{"compound": "CsRb2TcO4", "space_group": "No. 82", "method": "HSE06", "remark": "doubtful: two programs disagree under PBEsol", "average nearest-neighbor distance at the 4-coordinate Tc site [Å]": 1.796}